At the r²SCAN+rVV10 level, Ag3ZrBr2Cl6 in C2/m shows an ε′(633 nm) of 3.6 and an ε2 at 633 nm of 0.38.
According to phonons alone in PBEsol, with the spins held in order, at 300 K, Gd2Mn2Ni5Cu3 intermetallic in R3m has a phonon-limited electron mean free path at room temperature of 10.8 nm and a phonon-limited electrical resistivity at room temperature of 33.11 micro-ohm cm.
At the r2SCAN meta-GGA level, BaPdCuGe2 in I-4m2 shows a maximum ρλ over the transport axes of 19.2 ×10⁻¹⁶ Ω m².
At the r2SCAN meta-GGA level, Ag3GeF9 in C2/c shows an electric field gradient Vzz at Ge of -4.04 ×10²¹ V/m², an EFG asymmetry (Ge) of 0.36, a modulus of the germanium nuclear quadrupole coupling e²Qq/h of 19.1 MHz and a max. NQR freq. (Ge) of 3.16 MHz.
At the r²SCAN+rVV10 level, the rubidium gadolinium selenide RbGdSe2 in R-3m (at 600 K) shows a median phonon mean free path for heat conduction of 8.4 nm, a median group velocity vg of the heat carriers of 1.7 km/s and a median τ of heat-carrying phonons of 4.8 ps.
At the r2SCAN meta-GGA level, Nb15Ru intermetallic in Pm-3m shows a bulk modulus of 183 GPa.
According to r²SCAN, from the optical spectrum, the bismuth gallium oxide Bi5Ga2O12 in C2/m has a plasma frequency of the conduction electrons of 0.93 eV.
At the r2SCAN meta-GGA level, AgIn(SeO4)2 in R-3 shows a Se 4p PDOS per atom integrated over occupied states of 1.4, a VBM-referenced center of mass of the occupied Se 4p partial DOS of -5.71 eV, an O 2p PDOS per atom integrated over occupied states of 4.8 and a VBM-referenced center of mass of the occupied O 2p partial DOS of -2.66 eV.
At the r²SCAN + SOC level, CaSeO3 in Pnma shows a valence-band spin splitting of 0.00 meV, a linear spin-splitting coefficient for holes of 0.00 eV Å, an energy separation of the spin-split conduction bands of 0.00 meV and a k-linear conduction-band spin-splitting coefficient of 0.00 eV Å.
According to MACE-MPA-0 (machine-learned potential), rocksaline MgWN2 has a V/N of 10.0 Å^3/atom.
According to HSE06 + SOC, holes in SiO2 in C2221 has a S at carrier concentration 1e+18 cm⁻³ and T = 900 K of 815 μV K⁻¹, a S at carrier concentration 1e+19 cm⁻³ and T = 900 K of 617 μV K⁻¹, a S at carrier concentration 1e+20 cm⁻³ and T = 900 K of 419 μV K⁻¹ and a S at carrier concentration 1e+21 cm⁻³ and T = 900 K of 224 μV K⁻¹.
According to r²SCAN+rVV10 with HSE06 band edges, Fm-3m Pd(100) on top of I4/mmm BaO2(001) (remark: this method failed a lab check: a barrier's change between two metals on one substrate) has a barrier height ΦBn of 1.95 eV and a barrier height ΦBp of 1.90 eV.
At the DFT (PBEsol) level, ZrTaC2 in P-3m1 shows a N(E) within ~0.4 eV of EF of 0.256 states/eV per atom, an arithmetic mean of the Voigt and Reuss shear moduli of 206.5 GPa, an E_VRH of 499.6 GPa, an elastic stiffness constant C11 of 548.1 GPa, an elastic stiffness constant C12 of 141.2 GPa and an elastic stiffness constant C13 of 168.9 GPa.
At the M06-SX level, Sc2CI2 in P-3m1 (-1% biaxial strain in the (0001) plane) shows a computed minimum direct band gap of 2.141 eV.
At the r2SCAN meta-GGA level, a (311)-oriented surface of C15 CaIr2 in Fd-3m shows a WF of 3.79 eV.
According to r2SCAN meta-GGA, YAl8 intermetallic in I4/mmm has a CIE L* of 91, a CIELAB a* of 0.00, a CIE 1976 b* coordinate of -1 and a colour coordinate C* (CIELAB) of 1.
According to r²SCAN+rVV10, Fr2NaLaAt6 in Fm-3m has an energy above the hull (EAH) of 26 meV per atom, a ρ of 6.08 g/cm^3 and a SOC-corrected formation energy of -1.330 eV atom⁻¹.
At the r2SCAN meta-GGA level, the lithium ruthenium fluoride LiRuF6 in R-3 shows a lowest ω_opt(Γ) (< 0 if imaginary) of 102.9 1/cm.
At the r2SCAN meta-GGA level, the strontium bismuth iridium oxide Sr2BiIrO6 in P21/c shows a maximum ρλ over the transport axes of 72.1 ×10⁻¹⁶ Ω m².
According to r2SCAN meta-GGA, the barium molybdenum sulfide Ba3MoS6 in P63/mmc has a formation energy of -1.47 eV atom⁻¹.
At the HSE06 hybrid DFT level, the K(Ba) defect in barium magnesium titanium nitride BaMg3TiN4 in Cm (remark: further charges may be stable) shows a (-1/0) charge transition level above the VBM of 0.58 eV and a (-1/0) charge transition level below the CBM of 2.75 eV.
According to r2SCAN meta-GGA, Ti5Pd6Al intermetallic in Immm has a density of states at the Fermi level of 0.78 per eV per atom.
At the HSE06 hybrid DFT level, the barium tantalum oxide BaTa6O16 in Amm2 shows a high-frequency dielectric constant ε∞ of 4.65, a refractive index of 2.16, a birefringence δ of 0.246, a normal-incidence reflectance below the band gap of 0.134 and an electronic contribution to the polarizability of 39.6 Å³ per formula unit.
At the r2SCAN meta-GGA level, SrAl2As2 in P63/mmc shows a shear modulus μ of 43 GPa and a Young's modulus E of 104 GPa.